| Formula | Symmetry | Theory | Result |
|---|---|---|---|
| FePd4Pt4 | C2/m | GGA-PBEsol | cell volume (Z = 2) 260.9 Å³ |
| HfPt2Au | #139 | r²SCAN+D3(BJ)-ATM | unit cell volume 132.4 Å³; number of atoms in the cell 8 |
| PtCu8 | #139 | r²SCAN | cell volume V (Z = 2) 215.3 Å³ |
| Mn6WO12 | #148 | r²SCAN+U | unit cell volume (hexagonal axes, Z = 3) 619.6 Å³ |